DFT results

- MgAl(HPO₄)(PO₄)·2H₂O [P2₁]: DFT-r2SCAN hole eff. mass (b direction) 7.2 mₑ, hole effective mass at 2° from the a axis 23 mₑ